Zr3Ni4Si3Ge (Imm2), -2% biaxial strain in the (001) plane | DFT (r2SCAN) | maximum first-shell Ge–neighbour separation r_max 2.790 Å | strain perpendicular to the (001) plane 1.430 %
CuAgGeS₂Te (Cm, monoclinic), biaxial ε∥ = +1.5%, (010) plane | DFT (r2SCAN) | maximum first-shell Ge–neighbour separation r_max 2.252 Å | strain perpendicular to the (010) plane -1.124 %